## arsenic oxytrifluoride [P1, triclinic]
r²SCAN+rVV10 results
mean onsite force constant of the arsenic atoms: 804 N/m
mean onsite force constant of the oxygen atoms: 318 N/m
mean onsite force constant of the fluorine atoms: 209 N/m

## Na₃Mg₂UTe₆ [C2/m, monoclinic]
r²SCAN+rVV10 results
mean onsite force constant of the sodium atoms: 26 N/m
mean onsite force constant of the magnesium atoms: 42 N/m
mean onsite force constant of the uranium atoms: 170 N/m
mean onsite force constant of the tellurium atoms: 73 N/m

## ZnSnP₂O₇ [P1̄, triclinic]
r²SCAN results
mean onsite force constant of the zinc atoms: 177 N/m
mean onsite force constant of the tin atoms: 139 N/m
mean onsite force constant of the phosphorus atoms: 991 N/m
mean onsite force constant of the oxygen atoms: 349 N/m

## Na₅GdMo₄O₁₆ [I4₁/a, tetragonal]
r²SCAN results
mean onsite force constant of the sodium atoms: 50 N/m
mean onsite force constant of the gadolinium atoms: 202 N/m
mean onsite force constant of the molybdenum atoms: 949 N/m
mean onsite force constant of the oxygen atoms: 253 N/m

## Y₄Zr₃O₁₂ [P1, triclinic]
r²SCAN results
mean onsite force constant of the yttrium atoms: 248 N/m
mean onsite force constant of the zirconium atoms: 328 N/m
mean onsite force constant of the oxygen atoms: 188 N/m

## Y₂IrO₆ [P2₁/c, monoclinic]
r²SCAN results
mean onsite force constant of the yttrium atoms: 187 N/m
mean onsite force constant of the iridium atoms: 762 N/m
mean onsite force constant of the oxygen atoms: 203 N/m

## PbHoCuSe₃ [Pnma, orthorhombic]
r²SCAN results
mean onsite force constant of the lead atoms: 33 N/m
mean onsite force constant of the holmium atoms: 111 N/m
mean onsite force constant of the copper atoms: 55 N/m
mean onsite force constant of the selenium atoms: 92 N/m

## β-triuranium octoxide
r²SCAN+U results
mean onsite force constant of the uranium atoms: 482 N/m
mean onsite force constant of the oxygen atoms: 150 N/m

## AgIn₂AsS₂ [I4̄m2, tetragonal]
r²SCAN+rVV10 results
mean onsite force constant of the silver atoms: 46 N/m
mean onsite force constant of the indium atoms: 141 N/m
mean onsite force constant of the arsenic atoms: 171 N/m
mean onsite force constant of the sulfur atoms: 119 N/m

## Mo(PO₄)F [C2/m, monoclinic]
r²SCAN+U results
mean onsite force constant of the molybdenum atoms: 507 N/m
mean onsite force constant of the phosphorus atoms: 975 N/m
mean onsite force constant of the oxygen atoms: 358 N/m
mean onsite force constant of the fluorine atoms: 138 N/m

## Cu₆SnWSe₈ [F4̄3m, cubic]
r²SCAN results
mean onsite force constant of the copper atoms: 77 N/m
mean onsite force constant of the tin atoms: 177 N/m
mean onsite force constant of the tungsten atoms: 381 N/m
mean onsite force constant of the selenium atoms: 146 N/m

## Cu₄Al [P2₁3, cubic]
r²SCAN results
mean onsite force constant of the copper atoms: 104 N/m
mean onsite force constant of the aluminum atoms: 163 N/m

## Ca₃LaP₃ [P2₁3, cubic]
r²SCAN results
mean onsite force constant of the calcium atoms: 75 N/m
mean onsite force constant of the lanthanum atoms: 114 N/m
mean onsite force constant of the phosphorus atoms: 92 N/m

## olivine-type calcium thiosilicate
r²SCAN results
mean onsite force constant of the calcium atoms: 85 N/m
mean onsite force constant of the silicon atoms: 306 N/m
mean onsite force constant of the sulfur atoms: 136 N/m

## CaNiSi2O6 [C2/c]
r²SCAN+U results
mean onsite force constant of the calcium atoms: 132 N/m
mean onsite force constant of the nickel atoms: 202 N/m
mean onsite force constant of the silicon atoms: 729 N/m
mean onsite force constant of the oxygen atoms: 322 N/m

## strontium nitrate [Pa3̄, cubic]
r²SCAN results
mean onsite force constant of the strontium atoms: 87 N/m
mean onsite force constant of the nitrogen atoms: 966 N/m
mean onsite force constant of the oxygen atoms: 387 N/m

## RuAl₆ [Cmcm, orthorhombic]
r²SCAN results
mean onsite force constant of the ruthenium atoms: 232 N/m
mean onsite force constant of the aluminum atoms: 116 N/m

## CoAl₃ [Pnma, orthorhombic]
r²SCAN results
mean onsite force constant of the cobalt atoms: 181 N/m
mean onsite force constant of the aluminum atoms: 134 N/m

## SrCu₂GeS₄ [P3₂21, trigonal]
r²SCAN results
mean onsite force constant of the strontium atoms: 57 N/m
mean onsite force constant of the copper atoms: 61 N/m
mean onsite force constant of the germanium atoms: 250 N/m
mean onsite force constant of the sulfur atoms: 140 N/m

## Y₂Te₂S [Ibam, orthorhombic]
r²SCAN+rVV10 results
mean onsite force constant of the yttrium atoms: 107 N/m
mean onsite force constant of the tellurium atoms: 82 N/m
mean onsite force constant of the sulfur atoms: 119 N/m

## BaNiCr₂O₈ [R3̄, rhombohedral]
r²SCAN+U results
mean onsite force constant of the barium atoms: 65 N/m
mean onsite force constant of the nickel atoms: 177 N/m
mean onsite force constant of the chromium atoms: 995 N/m
mean onsite force constant of the oxygen atoms: 269 N/m

## kilchoanite (tricalcium disilicate)
r²SCAN results
mean onsite force constant of the calcium atoms: 139 N/m
mean onsite force constant of the silicon atoms: 741 N/m
mean onsite force constant of the oxygen atoms: 284 N/m

## RbMgBO₃ [P2₁3, cubic]
r²SCAN results
mean onsite force constant of the rubidium atoms: 53 N/m
mean onsite force constant of the magnesium atoms: 150 N/m
mean onsite force constant of the boron atoms: 667 N/m
mean onsite force constant of the oxygen atoms: 310 N/m

## wurtz-stannite Cu₂CdSiS₄
r²SCAN results
mean onsite force constant of the copper atoms: 61 N/m
mean onsite force constant of the cadmium atoms: 91 N/m
mean onsite force constant of the silicon atoms: 282 N/m
mean onsite force constant of the sulfur atoms: 167 N/m

## Nb₃B₄ [Immm, orthorhombic]
r²SCAN results
mean onsite force constant of the niobium atoms: 313 N/m
mean onsite force constant of the boron atoms: 223 N/m

## BaIrSbO₆ [P312, trigonal]
r²SCAN results
mean onsite force constant of the barium atoms: 75 N/m
mean onsite force constant of the iridium atoms: 694 N/m
mean onsite force constant of the antimony atoms: 509 N/m
mean onsite force constant of the oxygen atoms: 213 N/m

## Cu₂ZnSnTe₂Se₂ [Fmm2, orthorhombic]
r²SCAN+rVV10 results
mean onsite force constant of the copper atoms: 68 N/m
mean onsite force constant of the zinc atoms: 84 N/m
mean onsite force constant of the tin atoms: 154 N/m
mean onsite force constant of the tellurium atoms: 132 N/m
mean onsite force constant of the selenium atoms: 121 N/m

## Tl₄PbI₆ [Pbam, orthorhombic]
r²SCAN+rVV10 results
mean onsite force constant of the thallium atoms: 21 N/m
mean onsite force constant of the lead atoms: 52 N/m
mean onsite force constant of the iodine atoms: 33 N/m

## Cd₂Br₃F [C2/m, monoclinic]
r²SCAN+rVV10 results
mean onsite force constant of the cadmium atoms: 98 N/m
mean onsite force constant of the bromine atoms: 65 N/m
mean onsite force constant of the fluorine atoms: 73 N/m

## beta-Na₂ThF₆
r²SCAN results
mean onsite force constant of the sodium atoms: 49 N/m
mean onsite force constant of the thorium atoms: 378 N/m
mean onsite force constant of the fluorine atoms: 93 N/m

## CaRuF₆ [R3̄, rhombohedral]
r²SCAN results
mean onsite force constant of the calcium atoms: 136 N/m
mean onsite force constant of the ruthenium atoms: 725 N/m
mean onsite force constant of the fluorine atoms: 129 N/m

## C₁₀H₈CoN₆O₄S₂ [P1̄, triclinic]
r²SCAN+rVV10 results
mean onsite force constant of the cobalt atoms: 177 N/m
mean onsite force constant of the carbon atoms: 812 N/m
mean onsite force constant of the oxygen atoms: 314 N/m
mean onsite force constant of the nitrogen atoms: 743 N/m
mean onsite force constant of the hydrogen atoms: 230 N/m
mean onsite force constant of the sulfur atoms: 227 N/m